At the PBEsol level, ThZrBi in I4/mmm, #139 shows a unit cell volume of 327.7 Å³ and a number of atoms in the cell of 12.
At the MACE-MPA-0 (machine-learned potential) level, Eu₂STe in P4/mmm, #123 shows a unit cell volume of 122.0 Å³ and a number of formula units Z of 1.
At the PET-OMATPES (a learned potential that was trained on r²SCAN), at its own relaxed structure and not DFT's level, cubic NbC shows a unit cell volume (Z = 4) of 91.44 Å³.
According to r2SCAN, SrCdPb in Pnma, #62 has a unit cell volume (Z = 4) of 365.6 Å³.
According to PBEsol, Sn2Ge3Si3 in Cm has a unit cell volume (16 atoms) of 387.6 Å³.
At the r2SCAN level, BaSrSbF in P4/nmm, #129 shows a unit cell volume (Z = 2) of 257.1 Å³.
According to r²SCAN+rVV10, PbLa₃Sb₄Se₄S₈ in P1, #1 has a unit cell volume of 512.4 Å³ and a number of formula units Z of 1.
According to HSE12s, LaPd₂Al₃ in P6/mmm, #191 has a unit cell volume of 111.4 Å³ and a number of atoms in the cell of 6.
According to r2SCAN, WAs2 in P6222 has a unit cell volume (Z = 3) of 145.8 Å³.
According to r2SCAN, Hf₂ZrPt₃Zn₃ in Amm2, #38 has a unit cell volume (18 atoms) of 308.8 Å³.
At the r²SCAN+U level, MnPaTiO₆ in C2/c, #15 shows a unit cell volume of 437.8 Å³, a number of formula units Z of 4 and a volume per atom of 12.16 Å³.
According to r²SCAN+rVV10, Tl₂Sn₂Te₃ in C2/m, #12 has a unit cell volume (Z = 2) of 471.9 Å³.
According to PBEsol, zincblende SiGe has a unit cell volume of 171.6 Å³ and a number of atoms in the cell of 8.
According to PBEsol, Ag₃AuSn₄Sb₄ in P4̄3m, #215 has a unit cell volume (Z = 1) of 305.7 Å³.
At the r2SCAN level, TiHfGa₆ in P4/mmm, #123 shows a unit cell volume of 128.8 Å³, a number of formula units Z of 1 and a volume per atom of 16.10 Å³.
At the MACE-MPA-0 (machine-learned potential) level, Sc3BTl in Pm-3m shows a unit cell volume (Z = 1) of 101.6 Å³.
At the HSE06 level, La₄Mg₃Ga in R3̄m, #166 shows a unit cell volume (hexagonal axes, Z = 3) of 722.3 Å³.
According to r²SCAN+U+rVV10, MoSiI₂Br₅ in P2₁, #4 has a unit cell volume of 621.2 Å³ and a number of atoms in the cell of 18.
At the r2SCAN level, V₁₂Ge₃As in Pmmm, #47 shows a unit cell volume (16 atoms) of 211.5 Å³ and a volume per atom of 13.22 Å³.
At the rev-vdW-DF2 level, AlB₂N₃ in P6₃/mcm, #193 shows a unit cell volume of 131.8 Å³ and a number of formula units Z of 2.
At the PBEsol level, ZrSn₅Ga₂O₂ in Amm2, #38 shows a unit cell volume of 401.0 Å³ and a number of atoms in the cell of 20.
At the MEAM (force field) level, Mn₃Fe₄ in I4/mmm, #139 shows a unit cell volume (Z = 2) of 167.9 Å³ and a volume per atom of 11.99 Å³.
According to PBEsol, As₂O₃ in P31c, #159 has a unit cell volume (Z = 4) of 300.4 Å³ and a volume per atom of 15.02 Å³.
According to HSE06, Hf2O in P42/mnm has a unit cell volume (6 atoms) of 92.79 Å³ and a volume per atom of 15.47 Å³.